{"compound": "MgNiAl4S8", "space_group": "R3m", "method": "r2SCAN meta-GGA", "magnetic moment per formula unit [μB]": 0.00}
{"compound": "CoPdNi2", "space_group": "C2/m", "method": "r2SCAN meta-GGA", "remark": "another spin order may be lower", "magnetic moment per formula unit [μB]": 3.80}
{"compound": "Cs2SbBrCl4", "space_group": "Cm", "method": "r²SCAN+rVV10", "magnetic moment per formula unit [μB]": 0.00}
{"compound": "CrS", "space_group": "P63/mmc", "method": "r²SCAN+SOC", "remark": "not the ground state", "magnetic moment per formula unit [μB]": 3.98}
{"compound": "Be8GeSi8Sb15", "space_group": "C2", "method": "HSEsol", "magnetic moment per formula unit [μB]": 0.00}
{"compound": "CoCuZn2Sb2", "space_group": "I-42d", "method": "r²SCAN+rVV10", "magnetic moment per formula unit [μB]": 0.00}
{"compound": "CdHfN2", "space_group": "P3m1", "method": "r²SCAN+rVV10", "magnetic moment per formula unit [μB]": 0.00}
{"compound": "SrAl12Sb6Se10", "space_group": "I-43m", "method": "r²SCAN+rVV10", "magnetic moment per formula unit [μB]": 0.00}
{"compound": "Cs4VS5", "space_group": "C2/m", "method": "r2SCAN meta-GGA", "magnetic moment per formula unit [μB]": 0.00}
{"compound": "LiRu7", "space_group": "P-3m1", "method": "r2SCAN meta-GGA", "magnetic moment per formula unit [μB]": 0.00}
{"compound": "Sr2RuGaO6", "space_group": "Fm-3m", "method": "GGA-PBEsol", "remark": "not the ground state", "magnetic moment per formula unit [μB]": 2.91}
{"compound": "Ba2InMnO5", "space_group": "Ima2", "method": "r2SCAN meta-GGA", "remark": "other calculations of this phase find no net moment", "magnetic moment per formula unit [μB]": 4.00}
{"compound": "LaZnSiSb", "space_group": "P21", "method": "r²SCAN+rVV10", "magnetic moment per formula unit [μB]": 0.00}
{"compound": "CsTlSrPbF6", "space_group": "Cmcm", "method": "PBE0", "magnetic moment per formula unit [μB]": 0.00}
{"compound": "Cr3CAs", "space_group": "Cmcm", "method": "HSE06 hybrid DFT", "remark": "not the ground state", "magnetic moment per formula unit [μB]": 7.74}
{"compound": "TiCl3", "space_group": "C2/c", "method": "r²SCAN+U+rVV10", "magnetic moment per formula unit [μB]": 0.00}
{"compound": "PdFe", "space_group": "R-3m", "method": "GGA-PBE", "magnetic moment per formula unit [μB]": 3.15}
{"compound": "Li3GdCl6", "space_group": "C2/c", "method": "PBE+U", "remark": "another spin order may be lower", "magnetic moment per formula unit [μB]": 7.0}
{"compound": "Rh3Co2Ru2Ti", "space_group": "Pmm2", "method": "GGA-PBEsol", "remark": "another spin order may be lower", "magnetic moment per formula unit [μB]": 3.29}
{"compound": "Tl2VCl6", "space_group": "Fm-3m", "method": "optB86b-vdW+U", "remark": "another spin order may be lower", "magnetic moment per formula unit [μB]": 1.00}
{"compound": "ZrIrCoAl", "space_group": "F-43m", "method": "HSE06 hybrid DFT", "remark": "other calculations of this phase find no net moment", "magnetic moment per formula unit [μB]": 1.0}
{"compound": "Rb2TcCl4F2", "space_group": "C2/m", "method": "r²SCAN+rVV10", "magnetic moment per formula unit [μB]": 0.00}
{"compound": "BaMgAl4CSe6", "space_group": "F-43m", "method": "r2SCAN meta-GGA", "magnetic moment per formula unit [μB]": 0.00}
{"compound": "BaSr2Bi2", "space_group": "P-3m1", "method": "r²SCAN+rVV10", "magnetic moment per formula unit [μB]": 0.00}
{"compound": "Ba2HfO4", "space_group": "I4/mmm", "method": "r2SCAN meta-GGA", "magnetic moment per formula unit [μB]": 0.00}
{"compound": "GaSn2Bi", "space_group": "I-42d", "method": "r²SCAN+rVV10", "magnetic moment per formula unit [μB]": 0.00}
{"compound": "TbVB4", "space_group": "Cmmm", "method": "GGA-PBE", "remark": "4f moments left out", "magnetic moment per formula unit [μB]": 0.00}
{"compound": "PaSb2", "space_group": "P4/nmm", "method": "r²SCAN+rVV10", "magnetic moment per formula unit [μB]": 0.00}
{"compound": "SrCa2Al6C6", "space_group": "Pnma", "method": "r2SCAN meta-GGA", "magnetic moment per formula unit [μB]": 0.00}
{"compound": "Nb5VSn2", "space_group": "P-4m2", "method": "GGA-PBE", "magnetic moment per formula unit [μB]": 1.1}
{"compound": "KWF7", "space_group": "R3m", "method": "HSE06 hybrid DFT", "magnetic moment per formula unit [μB]": 0.00}
{"compound": "CeAuAsO", "space_group": "P4/nmm", "method": "r2SCAN meta-GGA", "magnetic moment per formula unit [μB]": 0.00}